Q: What does r²SCAN give for Y6AuZn2 (No. 71)?
A: The bandgap calculated with spin–orbit coupling (SOC) is 0.00 eV.